DFT results

monoclinic CuIn2WO4 [P2/m, monoclinic] / DFT (r2SCAN) / unit cell volume (16 atoms) 234.2 Å³ / volume per atom 14.64 Å³